DFT results

1. La2ZnPtO6 (P21/c), O vacancy, site 4e at 0.35 0.21 0.05, in the growth that favours it most: r2SCAN with HSE06 band edges (remark: further charges may be stable) defect formation energy of the +2 charge state for E_F at the valence band edge -0.08 eV, defect formation energy of the +1 charge state for E_F at the valence band edge 0.50 eV, defect formation energy of the 0 charge state for E_F at the valence band edge 1.63 eV
2. La2MgBi4 (P-4m2): r2SCAN+rVV10 N(E_F) 0.31 per eV per atom
3. rocksalt lithium iodide: r2SCAN+rVV10 one-dimensional rms displacement of Li atoms at 298 K 0.204 Å, one-dimensional rms displacement of I atoms at 298 K 0.135 Å
4. Cs2O2ReS2 (C2/c): r2SCAN+rVV10 effective electron mass at 3° to the [10−1] direction 9.1 m0, conduction-band effective mass along b 11 m0, effective electron mass at 10° to the [101] direction 45 m0
5. 3R-CuO2Y, Zr_Y center: hybrid DFT (HSE06) (1+/1-) level relative to the valence band maximum 3.05 eV, (1+/1-) level's depth below the conduction band minimum 0.87 eV
6. Ni2Pd4Pt3 (I4mm), H_i center: DFT (r2SCAN) H–host binding energy for a single guest atom 0.10 eV, V(host + one H atom) − V(host) 2.5 Å^3, ΔM_tot of the cell on adding one H atom -0.51 μ_B, drop in the cell's total magnetization with one H atom added 0.51 μ_B
7. BeCdZn2S4 (Cm): DFT-PBEsol computed bandgap 2.0 eV
8. cubic Y2O3 (Ia-3), Hf on Y's site next to N on O's site: PBE0 pairing energy (isolated defects minus complex) for Hf_Y[1+] + N_O[2+] → (Hf_Y-N_O)[3+] -0.37 eV, pairing energy (isolated defects minus complex) for Hf_Y[1+] + N_O[0] → (Hf_Y-N_O)[1+] 0.32 eV, pairing energy (isolated defects minus complex) for Hf_Y[1+] + N_O[1-] → (Hf_Y-N_O)[0] 0.71 eV, pairing energy (isolated defects minus complex) for Hf_Y[0] + N_O[1-] → (Hf_Y-N_O)[1-] 0.46 eV
9. amorphous Al2Ti2O7 on 4H-SiC: DFT (r2SCAN) (remark: a learned potential made the glass) gate dielectric density 3.14 g/cm³, gate dielectric optical permittivity ε_opt 3.65
10. Ag3PSe4 (I-42m): r2SCAN and r2SCAN+rVV10 (remark: has imaginary modes) ion-clamped dielectric constant 8.89, index of refraction 2.98, refractive index anisotropy (Δn) 0.004, electronic zero-frequency reflectivity R(0) 0.248, electronic polarizability α_e 34.1 Å³ per formula unit, maximum polar-mode LO frequency ω_LO 393 1/cm
11. BrCuO2Sr2 (R-3m): hybrid DFT (HSE06) computed bandgap 4.2 eV
12. C7H8AgN5O3 (P-1): r2SCAN+rVV10 CBM effective mass 6.20 m0